K3Pa3PuTe8 (R-3m) by r2SCAN+rVV10 -> Fermi-level DOS including spin-orbit effects 0.84 per eV per atom
cubic Y2O3 (Ia-3), Ca on Y's site next to N on O's site by r2SCAN (remark: the host may rearrange around Ca_Y–N_O(+5); Ca_Y–N_O(+5) may not be converged) -> metastable charge-state transition level (5+/4+) referenced to the VBM -0.60 eV
MgAl2GeN4 (I-42m) by r2SCAN (remark: signs depend on the cell's orientation) -> piezoelectric constant e14 -0.49 C/m², piezoelectric constant e36 -0.66 C/m²
Ag3SbSe3 (P21/c) by r2SCAN -> Sb-site Vzz -21.6 ×10²¹ V/m², η of the EFG at Sb 0.26, modulus of the antimony nuclear quadrupole coupling e²Qq/h 284 MHz, highest Sb NQR frequency 84.1 MHz
MgCd2Hg2Te5 (I-4m2), -2% axial strain in the [001] direction by HSE06 -> ⟨ε⊥⟩ 0.791 %
TaNbB2 (Amm2) by r2SCAN -> bulk modulus 287 GPa
AlAu7 (P2/m) by BEEF-vdW -> density of electronic states g(E) within roughly 0.2 eV on either side of the Fermi level 0.330 states/eV per atom
RbAgH2Br4 (I222) by r2SCAN -> formation enthalpy -0.84 eV per atom
marcasite iron ditelluride (Pnnm), nitrogen-on-tellurium substitution, growth conditions giving the lowest defect formation energy by r2SCAN with HSE06 band edges -> defect formation energy ΔHD,q (q = +1, EF = EV) 3.99 eV, defect formation energy ΔHD,q (q = 0, EF = EV) 4.27 eV, defect formation energy ΔHD,q (q = -1, EF = EV) 5.14 eV
K2AgTaS4 (Fddd), holes by HSE06 + SOC -> thermopower at 600 K for a doping level of 1e+18 cm⁻³ 696 uV/K, thermopower at 600 K for a doping level of 1e+19 cm⁻³ 498 uV/K, thermopower at 600 K for a doping level of 1e+20 cm⁻³ 303 uV/K, thermopower at 600 K for a doping level of 1e+21 cm⁻³ 133 uV/K
TiGeO4 (P-421m) by HSE06 -> calculated minimum direct energy gap 3.247 eV
LiBr (F-43m) by derived from the RPA on a second structure type (on r2SCAN's orbitals) -> unsigned energy difference vs. the rock salt polymorph (RPA) 3 meV per atom